DFT results

| crystal | symmetry | functional | result |
|---|---|---|---|
| InSe | Pnnm | LDA | cell volume (Z = 4) 195.9 Å³ |
| MnNi3Cu4 | C2/m | r2SCAN | conventional cell volume 180.6 Å³; number of formula units Z 2 |
| Mo₄Ru₅Al | P4/mmm | PET-OMat-S (machine-learned potential) | volume of the unit cell (10 atoms) 145.7 Å³; volume per atom 14.57 Å³ |
| Cu2TcBr6 | R-3 | r²SCAN+rVV10 | unit-cell volume (hexagonal axes, Z = 3) 677.4 Å³ |
| SrPbWO₅ | C2/m | r2SCAN | unit cell volume 548.8 Å³; number of formula units Z 4 |
| BeEr3VS7 | P63 | PBE | unit cell volume 469.9 Å³; number of formula units Z 2; volume per atom 19.58 Å³ |
| Mn₈Co₁₆Si₇As | Fm3̄m | r2SCAN | unit cell volume (Z = 4) 1407 Å³ |
| Mn2Si3 | P-4c2 | r2SCAN | cell volume V (Z = 4) 250.4 Å³ |
| SnNb3S6 | P-3m1 | r2SCAN | volume of the unit cell 208.2 Å³; number of atoms in the cell 10 |
| cubic perovskite SrNbO3 | Pm-3m | PBE | unit cell volume (Z = 1) 66.99 Å³; volume per atom 13.40 Å³ |
| Co₄Pd₅Ni | P2/m | PET-OMat-S (machine-learned potential) | unit cell volume (Z = 1) 132.8 Å³ |
| Ta4WCr | P4/mmm | PBEsol | cell volume (Z = 1) 97.44 Å³ |
| MgRh₄Ge₆ | I4̄2m | PBEsol | unit-cell volume 371.3 Å³; number of formula units Z 2 |
| alpha-quartz GeO2 | P3121 | HSE06 | cell volume 126.6 Å³; number of formula units Z 3 |
| C₁₆H₂₀F₁₂O₄ | P1̄ | r²SCAN+rVV10 | conventional cell volume (Z = 1) 468.0 Å³ |
| Dy₃CuSnSe₇ | P6₃ | r2SCAN | unit-cell volume (Z = 2) 583.0 Å³; volume per atom 24.29 Å³ |
| Ca(HSO₄)₂·H₂O | C2 | r²SCAN+rVV10 | cell volume V (32 atoms) 342.4 Å³; volume per atom 10.70 Å³ |
| IrRhZnGa | F4̄3m | PET-MAD-S 1.6 (machine-learned potential) | unit-cell volume 215.8 Å³; number of formula units Z 4 |
| RaMg7Zn24O32 | P1 | r²SCANh | volume of the unit cell (Z = 1) 770.6 Å³ |
| Nb₂H | C2/m | HSE06 | unit-cell volume 75.91 Å³; number of formula units Z 2; volume per atom 12.65 Å³ |
| IrNiGe | P6₃/mmc | MACE-MPA-0 (machine-learned potential) | cell volume (Z = 2) 78.57 Å³; volume per atom 13.09 Å³ |
| NiSeO₄·H₂O | C2/c | r²SCAN+U+rVV10 | unit-cell volume 365.0 Å³; number of formula units Z 4 |
| LaHBrI | P6₃mc | r²SCAN+D3(BJ) | cell volume 222.2 Å³; number of atoms in the cell 8; volume per atom 27.77 Å³ |
| YAl3N4 | Cmc21 | r2SCAN | volume of the conventional unit cell 373.8 Å³; number of formula units Z 4 |
| Ti₂Te₃ | R3̄c | r²SCAN+rVV10 | unit-cell volume (hexagonal axes) 774.0 Å³; number of atoms in the cell 30; volume per atom 25.80 Å³ |
| Ta₃VCr₈ | P4̄m2 | r²SCAN-L | volume of the conventional unit cell 159.7 Å³; number of atoms in the cell 12; volume per atom 13.31 Å³ |
| SrPb₂BiAuS₅ | Cm | rev-vdW-DF2 | cell volume (20 atoms) 526.0 Å³ |
| Nb6W | R-3 | GFN1-xTB (tight binding) | unit-cell volume (hexagonal axes, Z = 3) 391.1 Å³ |
| AgPd₂Au | Cmmm | PET-OMat-S (machine-learned potential) | volume of the conventional unit cell (Z = 2) 133.2 Å³; volume per atom 16.65 Å³ |
| Fe3Al4 | I4/mmm | r2SCAN | conventional cell volume (Z = 2) 182.3 Å³; volume per atom 13.02 Å³ |
| AgBi₂PO₆ | P2/m | LDA | unit-cell volume (10 atoms) 138.1 Å³ |
| 1T-FeCl2 | P-3m1 | rev-vdW-DF2 | unit-cell volume (3 atoms) 60.76 Å³ |